Crystal  Space group  Case  Theory  Result
orthorhombic BiFe(SeO3)3  P212121  -  r2SCAN+U  total magnetic moment per atom 0.00 μB/atom
Si0.71875Ge0.28125/Ge grown on Si0.25Ge0.75(001)  -  -  HSE06+SOC  conduction band offset ΔEc (positive if lower in Si0.71875Ge0.28125) 0.498 eV; valence band offset ΔEv (positive if lower in Ge) -0.520 eV; calculated energy gap of Si0.71875Ge0.28125 0.725 eV; calculated energy gap of Ge 0.704 eV
orthorhombic MnFe14Ga (110) surface  Cmmm  terminated by 4 Fe, with MnFe3 beneath and, on the other side, Fe3Ga-terminated, with 4 Fe beneath  r²SCAN  mean specific surface energy 2.39 J m⁻²; mean surface stress (fxx + fyy)/2 (tension positive) 1.7 N/m
monoclinic K2RhH2F8  P21/c  -  r²SCAN  on-site magnetic moment m_Rh 0.57 μ_B
rhombohedral LiSr3SbO6  R-3c  -  r²SCAN  formation energy per atom -2.62 eV atom⁻¹
zinc-blende AlP  -  -  AM05  stiffness matrix element C33 127 GPa; stiffness matrix element C44 60.3 GPa; stiffness matrix element C66 60.3 GPa
orthorhombic ordered Rb0.5K0.5C  Pnma  -  r²SCAN  number of electrons in occupied 4p states per Rb atom 6.0; centroid of the occupied Rb 4p PDOS (E_VBM = 0) -10.55 eV; number of electrons in occupied 3p states per K atom 6.0; centroid of the occupied K 3p PDOS (E_VBM = 0) -12.87 eV; number of electrons in occupied 2p states per C atom 3.3; centroid of the occupied C 2p PDOS (E_VBM = 0) -1.14 eV
rhombohedral Eu6AsO12  R-3  -  r²SCAN  plasma energy 0.64 eV; rms band velocity at the Fermi level 0.63 ×10⁵ m/s; interconnect figure of merit ρλ 82.1 ×10⁻¹⁶ Ω m²; ħω_p,min 0.59 eV; largest intraband plasma frequency 0.72 eV; ρ0λ along the best axis 70.2 ×10⁻¹⁶ Ω m²